AgPt₃Ni₂ (space group No. 164); DFT (r2SCAN); nearest-neighbour Ni–Pt distance: 2.59 angstrom; Ag–Ag nearest-neighbor distance: 2.75 angstrom